r2SCAN+rVV10 run on Ba2K2Te3 (P2_13, no. 198) finished: unit cell volume (Z = 4) = 1096 Å³
PET-OMat-S (machine-learned potential) run on Ga2LaAg3O6 (C2/m, no. 12) finished: cell volume (24 atoms) = 348.1 Å³
DFT-PBE run on AlIn2As2Sb (Imm2, no. 44) finished: cell volume V = 358.7 Å³, number of formula units Z = 2, volume per atom = 29.89 Å³
DFT-r2SCAN run on Ca2PF (P-3m1, no. 164) finished: volume of the unit cell = 90.19 Å³, number of formula units Z = 1
DFT-HSE06 run on InNi5 (Cmmm, no. 65) (remark: doubtful: it relaxed to a cell whose proportions differ from the given one's by over 8%) finished: unit cell volume = 151.6 Å³, number of formula units Z = 2
DFT-PBE run on VTaN2 (Pmm2, no. 25) finished: cell volume (Z = 1) = 39.29 Å³
PET-MAD-S 1.6 (machine-learned potential) run on Rh4ZrHfMg2 (P4/mmm, no. 123) finished: volume of the conventional unit cell = 127.3 Å³, number of formula units Z = 1
DFT-r2SCAN run on Pt8U4CaBa3 (Cmm2, no. 35) finished: cell volume V = 821.8 Å³, number of atoms in the cell = 32
DFT-r2SCAN run on Th2TaReN6 (P21/c) finished: cell volume = 252.6 Å³, number of atoms in the cell = 20
DFT-r2SCAN run on MoTi2N4 (P2/m, no. 10) finished: volume of the conventional unit cell (28 atoms) = 279.7 Å³
DFT-r2SCAN run on Pt2Ca3As4 (C2/m, no. 12) finished: volume of the conventional unit cell (Z = 2) = 390.8 Å³, volume per atom = 21.71 Å³
revTPSS run on RuMo3 (P4/mmm, no. 123) finished: cell volume V (4 atoms) = 60.39 Å³